First-principles data

crystal, space group, theory, result
monoclinic Nb2CoPd3, "C2, no. 5", r2SCAN, unit cell volume 179.0 Å³; number of atoms in the cell 12
monoclinic C4H4CdN4O6, "P21/c, no. 14", r2SCAN+rVV10, unit cell volume (Z = 4) 820.8 Å³
trigonal PbHg2SSe2, "P3m1, no. 156", PBEsol, unit cell volume (Z = 1) 141.9 Å³
cubic K2TiW3O12, "Pn-3m, no. 224", r2SCAN+U, unit cell volume 459.7 Å³; number of formula units Z 2
InGaN2, R3m, GFN1-xTB (tight binding), "unit cell volume (hexagonal axes, 12 atoms) 179.2 Å³"
orthorhombic IrPt3, "Pmmm, no. 47", vdW-DF-C09, unit cell volume (Z = 1) 59.40 Å³
tetragonal CaZnGa2Al, "I-4m2, no. 119", PET-OMAD-S (machine-learned potential), unit cell volume (10 atoms) 188.1 Å³; volume per atom 18.81 Å³
hexagonal Ta2B2N, "P-6m2, no. 187", PBEsol, unit cell volume (Z = 1) 48.50 Å³
SnZrF6, Fm-3m, HSE06, unit cell volume (32 atoms) 693.5 Å³; volume per atom 21.67 Å³
cubic IrAg3, "Pm-3m, no. 221", r2SCAN-L, unit cell volume (4 atoms) 66.94 Å³
CdTiP2O8, C2/m, PBEsol, unit cell volume (24 atoms) 292.9 Å³
orthorhombic Na3AlSiSe, "Ima2, no. 46", SevenNet-0+D3(BJ) (machine-learned potential), unit cell volume 575.9 Å³; number of atoms in the cell 24; volume per atom 23.99 Å³
spinel Zn2SiO4, -, r2SCAN, unit cell volume (Z = 8) 540.0 Å³
La3Sb2Te, P-3m1, MACE-MPA-0 (machine-learned potential), unit cell volume (Z = 1) 209.5 Å³
B2 MgTl, "Pm-3m, no. 221", r2SCAN, unit cell volume 47.68 Å³; number of atoms in the cell 2
tetragonal BeZnS2, "P-4m2, no. 115", PBEsol, unit cell volume (4 atoms) 66.39 Å³; volume per atom 16.60 Å³
trigonal Ca2CuZn6, "P-3m1, no. 164", PBEsol, unit cell volume (Z = 1) 157.0 Å³
trigonal GaAl5N3As3, "P3m1, no. 156", PBEsol, unit cell volume 191.2 Å³; number of atoms in the cell 12
LaCuOSe, P4/nmm, PBEsol, unit cell volume (Z = 2) 139.4 Å³
rhombohedral In6GaPAs6, "R3m, no. 160", GFN1-xTB (tight binding), unit cell volume (hexagonal axes) 1136 Å³; number of formula units Z 3
alpha-Zr, "P63/mmc, no. 194", PBEsol, unit cell volume (2 atoms) 44.92 Å³; volume per atom 22.46 Å³
cubic Li3Bi, Fm-3m, r2SCAN, unit cell volume 301.0 Å³; number of formula units Z 4
orthorhombic Ta7Re4B4, "Immm, no. 71", r2SCAN, unit cell volume 403.2 Å³; number of atoms in the cell 30; volume per atom 13.44 Å³
Cd4Se2STe, I-42m, PET-OMat-S (machine-learned potential), unit cell volume 486.1 Å³; number of atoms in the cell 16